Within r2SCAN+U, Gd2 O7 V2 [C2] is found to have an energy above hull of 114 meV/atom and a density of 5.36 g/cm³.